DFT results

PET-OMat-S (machine-learned potential) predicts that Ir2PtNiSi4 (Amm2) has a unit cell volume of 216.7 Å³ and a number of formula units Z of 2.
r2SCAN+D3(BJ) predicts that AlB3P4 (Imm2) has a cell volume (Z = 2) of 291.1 Å³.
r²SCAN gives Y2Ir2In (Immm) a unit cell volume (10 atoms) of 214.9 Å³.
r²SCAN gives Sr2ZrRh4Sb3 (P-4m2) a cell volume V (Z = 1) of 218.8 Å³.
r2SCAN+rVV10 gives Cu2Bi4Te (C2/m) a cell volume V of 801.4 Å³, a number of atoms in the cell of 28 and a volume per atom of 28.62 Å³.
HSE predicts that Fr2NaLiSe2 (P-4m2) has a cell volume V of 196.9 Å³, a number of formula units Z of 1 and a volume per atom of 32.82 Å³.
revPBE0 predicts that NaScMnCl6 (P312) has a unit cell volume (9 atoms) of 240.3 Å³.
GGA-PBEsol gives SnZn3O4 (P3m1) a cell volume (Z = 2) of 209.9 Å³.
r²SCAN gives BaNi12Si6 (R-3m) a conventional cell volume (hexagonal axes, Z = 3) of 754.1 Å³.
r²SCAN predicts that InGaNAs (Pmm2) has a unit cell volume (12 atoms) of 226.0 Å³ and a volume per atom of 18.84 Å³.
r²SCAN gives Sr2AuAl4Si3 (P-4m2) a conventional cell volume (10 atoms) of 207.1 Å³.
r²SCAN gives ScNi2SiH (Cmcm) a unit cell volume (Z = 4) of 228.4 Å³.